Simulation summary

HISS predicts that MnFe₃P₄ [Pmm2] has a computed band gap of 0.00 eV.
r2SCAN+DMFT at 600 K with a fixed double counting, paramagnetic predicts that Gd2CoSn4 [Amm2] has a paramagnet's gap by DMFT of 0.0 eV, a mass enhancement by DMFT of 1.18, an electronic heat capacity coefficient γ by DMFT, per formula unit of 9.7 mJ/(mol K²), a largest instantaneous local moment along one axis by DMFT of 1.37 μB and a paramagnet's largest lasting local moment along one axis by DMFT of 0.20 μB.
r2SCAN meta-GGA predicts that the (110) surface of Mn3Pd5 [Cmmm] has a surface energy of 1.81 J/m².
r2SCAN+U+rVV10 gives Mn₃In₂I₈ [C2/m] an energy above hull of 68 meV/atom, a density of 4.74 g/cm³ and a formation energy with spin-orbit coupling of -0.662 eV/atom.
r2SCAN shifted to the HSE06 gap with spin–orbit coupling gives Pb₄CdTe₅ [I4/mmm] a refractive index at long wavelengths of 5.44, an electronic permittivity of 29.6, a refractive index at 589 nm of 4.79, a birefringence at long wavelengths of 0.077, a birefringence at 589 nm of 1.489 and an onset of direct absorption at 1 per μm of 0.55 eV.
r2SCAN shifted to the HSE06 gap gives CmCoH₄ [Cmcm] a refractive index at 589 nm (along a) of 3.68, a refractive index at 589 nm (along b) of 3.65 and a refractive index at 589 nm (along c) of 3.58.
BEEF-vdW gives NaMgAs [P4/nmm] an energy of formation of -0.63 eV per atom.
r2SCAN with HSE06 band edges predicts that N_O in orthorhombic SrHfO₃ [Pnma] (site 8d at 0.22 0.54 0.72, in the growth that favours it most) (remark: further charges may be stable) has a formation energy with Fermi level at valence band top (charge +3) of -2.70 eV, a formation energy with Fermi level at valence band top (charge +2) of -1.58 eV and a formation energy with Fermi level at valence band top (charge -1) of 4.08 eV.